Computed values

[r2SCAN+U] Li2SrCoO4 (space group I-42m): magnetic moment = 0.62 μB per atom
[r²SCAN] Pr2Ni5B4 (space group C2/m): mean Bader charge (Pr) = 1.55 e, mean Bader charge (Ni) = -0.22 e, mean Bader charge (B) = -0.50 e
[r²SCAN] La3Ag2In7 (space group R-3m): volume = 25.5 Å³ per atom
[PBEsol, with HSE06's band energies] ScInO3 (space group R-3): acoustic phonons' share of the electrons' resistance, to the nearest 5% = 0.00 %, momentum relaxation time of electrons = 43 fs, electron mobility from full matrix elements, along the best axis = 170 cm²/(V s), size of the Seebeck coefficient with 10¹⁸ electrons per cm³, by that model = 340 μV/K, electrons' density-of-states mass on HSE06's bands = 0.44 mₑ, acoustic phonons' share of the holes' resistance, to the nearest 5% = 5 %
[PBE0] HZO (space group Pc), complex formed by substitutional Si on the Hf site and substitutional Ta on the Hf site, ordered alloy structure (remark: some electrons of Si_Hf–Ta_Hf(-2) may be the host's own; some electrons of Si_Hf(-2) may be the host's own): binding energy (positive if they attract) (Si_Hf(-2) + Ta_Hf(0) → Si_Hf–Ta_Hf(-2)) = 0.19 eV
[r2SCAN+rVV10] monolayer ZrS2 on a TiN(110) electrode: unrelaxed work of separation = 1.729 J/m², spacing = 2.411 Å, work function of the contact = 3.094 eV, change of vacuum level on adding the sheet = 2.108 eV
[r²SCAN] ErCo6Ge6 (space group P6/mmm): net moment without 4f moments = 0.00 μB per formula unit
[r²SCAN] CsZn2(BO3)Cl2 (space group R32): energy above hull = 11 meV/atom, cohesive energy = 4.37 eV/atom, density = 3.14 g/cm³
[r²SCAN] C (space group Fd-3m), Mg on C's site next to interstitial C (remark: Mg_C–C_i(+2) has rearranged away from the named sites): binding energy (positive if they attract) (Mg_C(+1) + C_i(+1) → Mg_C–C_i(+2)) = 7.48 eV
[r2SCAN+rVV10] BaSiS3 (space group C2/c), at 300 K: lattice thermal conductivity (a) = 0.91 W/(m K), lattice thermal conductivity (b) = 1.1 W/(m K), lattice thermal conductivity (c) = 1.4 W/(m K)
[r²SCAN] EuBi2O4Br (space group P4/mmm): mean on site force constant (Eu) = 202 N/m, mean on site force constant (Bi) = 200 N/m, mean on site force constant (O) = 144 N/m, mean on site force constant (Br) = 34 N/m
[r2SCAN with spin–orbit coupling] Co2Rh3Ir3 (space group Immm): orbital moments (spins along c, Co) = 0.073 μB, orbital moments (spins along a, Co) = 0.087 μB
[r2SCAN+rVV10] AgCoTe4 (space group C2/m): elastic constant (C44) = 31.2 GPa, elastic constant (C55) = 30.4 GPa, elastic constant (C66) = 22.3 GPa, elastic constant (C15) = -11.1 GPa, elastic constant (C25) = 8.7 GPa, elastic constant (C35) = -5.6 GPa
[Boltzmann equation in PET-MAD, on a structure that the potential relaxed and DFT didn't] delafossite copper aluminum oxide (space group R-3m), temperature: 300: share of the lattice thermal conductivity that is tunnelling between modes at 300 K by the Boltzmann equation in a learned potential = 0.29 %, share of the heat-carrying phonons' scattering that is by four-phonon collisions at 300 K by the Boltzmann equation in a learned potential = 8.9 %, free path beyond which half of the heat is carried at 300 K by the Boltzmann equation in a learned potential = 81.4 nm, lattice thermal conductivity along a at 300 K by the Boltzmann equation in a learned potential = 52.15 W/(m K), lattice thermal conductivity along b at 300 K by the Boltzmann equation in a learned potential = 52.15 W/(m K), lattice thermal conductivity along c at 300 K by the Boltzmann equation in a learned potential = 78.30 W/(m K); vs lab value: thermal conductivity 3.5 W/(m K) (delafossite, 298 K, bulk material)
[SevenNet-l3i5 (machine-learned potential)] Al3Ga3As2Sb4 (space group C222): shear modulus (Hill average) = 15.50 GPa, Young's modulus (Hill average) = 42.37 GPa, highest zone-centre vibration of the computed cell = 235.8 cm⁻¹, Poisson's ratio (Hill average) = 0.367, longitudinal speed of sound in a polycrystal = 3.595 km/s, transverse speed of sound in a polycrystal = 1.649 km/s
[r²SCAN] Ge3Si13 (space group P1) (remark: without LO-TO splitting): highest zone-center phonon = 507 cm⁻¹
[r²SCAN] Sc2CuGa (space group Fm-3m): plasma frequency = 3.56 eV, rms Fermi velocity = 4.14 ×10⁵ m/s, resistivity times mean free path = 16.6 ×10⁻¹⁶ Ω m²
[r²SCAN] Sn4WO11 (space group P21/c): volume = 12.0 Å³ per atom
[PBEsol] ThMg (space group P4/nmm): magnetic moment = 0.00 μB per atom
[r2SCAN+rVV10] rock-salt lanthanum monosulfide (space group Fm-3m): bulk modulus = 88 GPa; vs lab value: bulk modulus 89 GPa
[r²SCAN] Dy2Ni12As7 (space group P-6): elastic constant (C11) = 243 GPa, elastic constant (C12) = 134 GPa, elastic constant (C13) = 116 GPa, elastic constant (C33) = 234 GPa, elastic constant (C44) = 48.1 GPa
[HSE06] NaAgHfF6 (space group P-31c): computed least direct gap = 5.28 eV, computed band gap with spin-orbit coupling = 5.13 eV, computed least direct gap with spin-orbit coupling = 5.17 eV
[r2SCAN+U] Y2MgCoO6 (space group P21/c): volume = 10.7 Å³ per atom
[LDA] Nb3AlC (space group Pm-3m): bulk modulus = 210 GPa